CN (Pnnm) by HSE06 → lattice thermal conductivity along a at 300 K by the Boltzmann equation in HSE06 466.29 W/(m K), lattice thermal conductivity along b at 300 K by the Boltzmann equation in HSE06 397.58 W/(m K), lattice thermal conductivity along c at 300 K by the Boltzmann equation in HSE06 962.71 W/(m K), free path beyond which half of the heat is carried at 300 K by the Boltzmann equation in HSE06 493.1 nm, mean lattice thermal conductivity with one isotope of each element at 300 K by the Boltzmann equation in HSE06 620.25 W/(m K), share of the heat-carrying phonons' scattering that is by four-phonon collisions at 300 K by the Boltzmann equation in HSE06 0.7 %
BiNiO5As (P-1) by HSE06 (remark: without scattering by spins) → lattice thermal conductivity along a at 300 K by the Boltzmann equation in HSE06 4.61 W/(m K), lattice thermal conductivity along b at 300 K by the Boltzmann equation in HSE06 3.84 W/(m K), lattice thermal conductivity along c at 300 K by the Boltzmann equation in HSE06 4.41 W/(m K), mean lattice thermal conductivity with one isotope of each element at 300 K by the Boltzmann equation in HSE06 4.29 W/(m K), lattice thermal conductivity in its best direction at 300 K by the Boltzmann equation in HSE06 5.00 W/(m K)
Ta2Bi2CaO9 (Cmc2_1) by HSE06 → lattice thermal conductivity along a at 300 K by the Boltzmann equation in HSE06 0.92 W/(m K), lattice thermal conductivity along b at 300 K by the Boltzmann equation in HSE06 2.01 W/(m K), lattice thermal conductivity along c at 300 K by the Boltzmann equation in HSE06 1.89 W/(m K), free path beyond which half of the heat is carried at 300 K by the Boltzmann equation in HSE06 2.4 nm, mean lattice thermal conductivity with one isotope of each element at 300 K by the Boltzmann equation in HSE06 1.61 W/(m K), share of the heat-carrying phonons' scattering that is by four-phonon collisions at 300 K by the Boltzmann equation in HSE06 16.3 %
β-Ge3N4 by HSE06 → lattice thermal conductivity along a at 300 K by the Boltzmann equation in HSE06 43.00 W/(m K), lattice thermal conductivity along b at 300 K by the Boltzmann equation in HSE06 43.00 W/(m K), lattice thermal conductivity along c at 300 K by the Boltzmann equation in HSE06 112.06 W/(m K), free path beyond which half of the heat is carried at 300 K by the Boltzmann equation in HSE06 101.2 nm, mean lattice thermal conductivity with one isotope of each element at 300 K by the Boltzmann equation in HSE06 77.01 W/(m K), share of the heat-carrying phonons' scattering that is by four-phonon collisions at 300 K by the Boltzmann equation in HSE06 5.4 %